Ti4AlBi2 [I4/mcm] was studied in DFT (r2SCAN), where its second-order elastic constant C11 equals 140 GPa, its second-order elastic constant C12 equals 47.9 GPa, its second-order elastic constant C13 equals 52.4 GPa, its second-order elastic constant C33 equals 170 GPa, its second-order elastic constant C44 equals 54.8 GPa and its second-order elastic constant C66 equals 48.3 GPa. LaRhAu [P21/c] was studied in DFT (r2SCAN), where its Au 5d PDOS per atom integrated over occupied states equals 9.6 and its occupied Au 5d band centre relative to EF equals -4.61 eV. GdNpPO [Pmc21] was studied in DFT (r2SCAN), where its electron band mass equals 0.82 m0. Within DFT (r2SCAN), Ba2Nb2O7 [C2/m] is found to have a Ba phonon band center of 99 1/cm, a Nb phonon band center of 271 1/cm and an O phonon band center of 390 1/cm. C10H8I3N2Sb [P-1] was studied in r2SCAN+rVV10, where its second-order elastic constant C45 equals -1.8 GPa, its second-order elastic constant C46 equals -1.2 GPa and its second-order elastic constant C56 equals 0.3 GPa. Y2CrCoSi2C [Cm] was studied in r2SCAN with spin–orbit coupling, where its Cr orbital moment for magnetization along the b axis equals -0.008 μB. Within r2SCAN+rVV10, Rb2Ca2SbP [P4mm] is found to have an electron DOS effective mass of 0.31 m0, an effective density of states at the conduction band edge at 300 K of 4.3e+18 per cm³, an energy distance from the lowest conduction band to the next of 0.53 eV, an effective mass of a hole (m*h) of 3.3 m0, a DOS effective mass m*_DOS (holes) of 13 m0 and an effective valence band density of states (300 K) of 1.2e+21 per cm³. Within DFT (r2SCAN), Y2PtCu3Ge4 [P-4m2] is found to have a second-order elastic constant C11 of 158 GPa, a second-order elastic constant C12 of 79.0 GPa, a second-order elastic constant C13 of 101 GPa, a second-order elastic constant C33 of 173 GPa, a second-order elastic constant C44 of 33.3 GPa and a second-order elastic constant C66 of 41.6 GPa. Within hybrid DFT (HSE06), H migration by the interstitial mechanism in TiO2 [P42/mnm] (rutile, charge +1) (remark: The test that the top is a first-order saddle didn't settle) is found to have a migration energy along [0 0 1] of 0.72 eV. La2Zn6Ge3 [P-62m] was studied in DFT (r2SCAN), where its compressive thermal stress along a per unit temperature rise in a fixed cell at 300 K equals 3.9 MPa/K, its ∂Pb/∂T at constant strain at 300 K equals 3.9 MPa/K and its thermal pressure slope ∂Pth/∂T along c at 300 K equals 4.2 MPa/K. Within r2SCAN+rVV10, CdBe4Te5 [I-4m2] (600 K) is found to have a Λ_median of heat-carrying phonons of 22 nm, a median velocity of the phonons responsible for heat conduction of 1.8 km s⁻¹ and a median heat-carrier lifetime of 13 ps. Hf3SnO8 [P-1] was studied in DFT (r2SCAN), where its shear modulus μ equals 81 GPa and its elastic modulus (E) equals 215 GPa. Within r2SCAN+U, CuMoO4 [P-1] is found to have a shortest Mo–O distance of 1.73 Å and a shortest Cu–O distance of 1.93 Å. a (101)-oriented Ba2PtO3 surface [Immm] (top layer Ba, then O) was studied in DFT (r2SCAN) (remark: The ionisation energy lies outside the usual range, so it may be wrong), where its directionally averaged tensile surface stress equals 1.4 N/m. Within hybrid DFT (HSE06), SrCaZnP2 [Cmc21] is found to have an electronic contribution to the dielectric constant of 7.66, a refractive index (RI) of 2.77, a birefringence of 0.124, an electronic zero-frequency reflectivity R(0) of 0.220 and an αe of 20.2 Å³ per formula unit. Within DFT (r2SCAN), Ti2AlSn [P4/mmm] is found to have a calculated band-gap energy of 0.00 eV. Re2O5(SO4)2 [Pba2] was studied in r2SCAN+rVV10, where its electron band mass equals 18.00 m0. Within r2SCAN+rVV10, RbKAgAs [Ama2] is found to have a K NQCC (absolute value) of 1.63 MHz, a highest K NQR frequency of 0.818 MHz, a Vzz at the Ag nucleus of -20.7 ×10²¹ V/m², an asymmetry parameter of the electric field gradient at Ag of 0.17, a Vzz at the As nucleus of -6.80 ×10²¹ V/m² and an asymmetry parameter of the electric field gradient at As of 0.72. CaSn3Se4 [Cmmm] was studied in r2SCAN+rVV10, where its Fermi-level DOS projected onto Ca 3d orbitals (per eV per Ca atom) equals 0.001, its Fermi-level DOS projected onto Sn 5s orbitals (per eV per Sn atom) equals 0.001, its Fermi-level DOS projected onto Sn 5p orbitals (per eV per Sn atom) equals 0.006 and its Fermi-level DOS projected onto Se 4p orbitals (per eV per Se atom) equals 0.001. Within r2SCAN+rVV10, a (041)-oriented BONH2 surface [P-1] is found to have an E_surf of 0.17 J m-2. ordered Hf0.5Zr0.5S3 [Pm] (600 K) was studied in r2SCAN+rVV10, where its κL along a equals 4.7 W m⁻¹ K⁻¹, its lattice thermal conductivity κl in the b direction equals 10 W m⁻¹ K⁻¹ and its κL along c equals 0.89 W m⁻¹ K⁻¹. YSi3N5 [P212121] was studied in hybrid DFT (HSE06), where its calculated band-gap energy equals 5.14 eV. In3Se2 [R-3m] was studied in r2SCAN+rVV10, where its shortest In–Se distance equals 2.82 Å. Ag2CuPO4 [P1] was studied in r2SCAN with spin–orbit coupling (remark: The undoped crystal's own electrons and holes change the coefficient by 10 μV/K or more up to 10¹⁹ per cm³ at 600 K and up to 10²⁰ at 900 K, and the second set's often at heavier doping and lower temperature too. Those values, of which some even have their sign reversed, hang on the gap, and on giving electrons and holes the same relaxation time. r2SCAN usually makes a gap too narrow. HSE06 gives these bands a gap of 1.60 eV), where its Seebeck coefficient at zero doping and T = 600 K equals -372 uV/K and its Seebeck coefficient at zero doping and T = 900 K equals -289 uV/K. SrAl2Sb2 [R-3m] was studied in r2SCAN+rVV10, where its energy above hull (E_hull) equals 36 meV atom⁻¹, its atomisation energy per atom equals 3.57 eV atom⁻¹, its density equals 4.29 g/cm^3 and its formation energy with SOC equals -0.562 eV atom⁻¹. Within DFT (r2SCAN), TlAsP2Se6 [P21] (on the lattice of TlAsP2S6) is found to have a calculated band-gap energy of 0.96 eV. Within DFT (r2SCAN), BaAg2ZnF8 [P-1] (300 K) is found to have a force from third-order IFCs as % of that from second-order IFCs at classical thermal displacements of 24, a percentage contribution of four-phonon processes to the scattering of heat-carrying phonons of 12 and a percentage of κ_lat carried by phonon coherences of 20. P6/mmm ThNi2(10-11) on Cmcm InI(111) was studied in r2SCAN+rVV10, where its minimum atom–atom distance between film and substrate equals 2.54 Å and its interfacial dipole equals -0.78 eV. Within DFT (r2SCAN), Na5GeP3 [P21/c] is found to have an effective electron mass in the b direction of 0.67 m0, an effective electron mass along c* of 0.80 m0 and an a-axis electron effective mass of 6.1 m0. NaCoNp2S4 [Cmcm] was studied in DFT (r2SCAN), where its Co 3d PDOS per atom integrated over occupied states equals 7.7, its normalized first moment of the occupied Co 3d projected density of states about the VBM equals -2.41 eV, its Np 6d PDOS per atom integrated over occupied states equals 2.1, its Np 5f PDOS per atom integrated over occupied states equals 4.2, its normalized first moment of the occupied Np 5f projected density of states about the VBM equals -0.94 eV and its S 3p PDOS per atom integrated over occupied states equals 4.7. TeO2 [C2/c] (at 300 K) was studied in r2SCAN+rVV10, where its force from third-order IFCs as % of that from second-order IFCs at classical thermal displacements equals 13, its percentage contribution of four-phonon processes to the scattering of heat-carrying phonons equals 9 and its percentage of κ_lat carried by phonon coherences equals 2. Within DFT (r2SCAN), orthorhombic ZnGeN2 is found to have a total magnetic moment per atom of 0.00 μB/atom.